Simulation summary

Q: What does LDA+U give for FeNaO$_3$ (R$\bar{3}$, rhombohedral)?
A: The magnetic moment is 0.00 μB per formula unit.

Task: estimate the rVV10 result for CrV$_3$Se$_8$ (P$\bar{3}$m1, trigonal) (remark: doubtful: two programs disagree under rVV10).
Answer: magnetic moment per formula unit 0.07 μB

Q: What does r2SCAN give for Ce3Si6N11 (P4bm)?
A: The magnetic moment is 3.0 μB/formula unit.

Q: What does HSE03 give for γ′-Ni3Al (Pm-3m)?
A: The total magnetic moment per formula unit is 1.27 μB.

Q: What does PBEsol give for SnGdS (P4/nmm, tetragonal) (remark: another spin order may be lower)?
A: The net moment is 7.03 μB/formula unit.

Task: estimate the r2SCAN result for PaSe (P$\bar{6}$m2, hexagonal).
Answer: net moment 0.00 μB/formula unit

Q: What does r2SCAN give for dicalcium ruthenate (Cmce, orthorhombic)?
A: The net magnetisation is 2.00 μB per formula unit.

Task: estimate the r2SCAN result for Hg$_2$Ag$_2$Pd$_5$Y (Cmmm, orthorhombic).
Answer: magnetic moment 0.00 μB/formula unit

Task: estimate the r²SCAN+rVV10 result for CaGeSe$_2$ (R$\bar{3}$m, rhombohedral).
Answer: magnetic moment 0.00 μB/formula unit

Q: What does r2SCAN give for NbVCN (R3m)?
A: The magnetic moment per formula unit is 0.00 μB.

Q: What does TM give for Fe$_2$MnTi$_3$ (P4/mmm, tetragonal) (remark: doubtful)?
A: The total spin moment per formula unit is 0.38 μB.

Task: estimate the BEEF-vdW result for InPdCoHf (F$\bar{4}$3m, cubic) (remark: doubtful; another spin order may be lower).
Answer: total magnetic moment per formula unit 0.73 μB

Q: What does r2SCAN give for NaSiH3 (P63mc)?
A: The net magnetic moment is 0.00 μB/formula unit.

Q: What does PBE give for CoMnSr$_2$O$_6$ (P4/mmm, tetragonal) (remark: other calculations of this phase find no net moment)?
A: The magnetic moment is 5.44 μB/formula unit.

Q: What does r2SCAN give for Zr2Ni2Pd (Immm)?
A: The total spin moment per formula unit is 0.00 μB.

Q: What does r2SCAN give for LaIr2Au3 (P6/mmm)?
A: The total spin moment is 0.00 μB/formula unit.

Task: estimate the revTPSS result for FeCo3Al2 (P-3m1).
Answer: magnetic moment per formula unit 5.00 μB

Task: estimate the r2SCAN result for hulsite (Fe$_3$O$_5$B).
Answer: magnetic moment 4.31 μB/formula unit

Q: What does r2SCAN give for Co$_2$MnW (Fm$\bar{3}$m, cubic)?
A: The total magnetic moment per formula unit is 6.69 μB.

Q: What does r2SCAN give for BeCN$_2$ (P$\bar{3}$c1, trigonal)?
A: The total spin moment is 0.00 μB per formula unit.

Task: estimate the r²SCANh result for Ag$_{23}$SbBAs$_7$S$_{32}$ (Cm, monoclinic).
Answer: total spin moment per formula unit 0.00 μB

Q: What does HSEsol give for Be$_2$Si$_2$AsP$_3$ (C2, monoclinic)?
A: The total spin moment per formula unit is 0.00 μB.

Q: What does PBEsol give for TcMo$_2$Si (P4$_2$/n, tetragonal)?
A: The net magnetisation is 0.00 μB per formula unit.

Q: What does HSE06 give for BaCs$_2$O$_2$ (I$\bar{4}$2d, tetragonal)?
A: The magnetic moment is 0.00 μB/formula unit.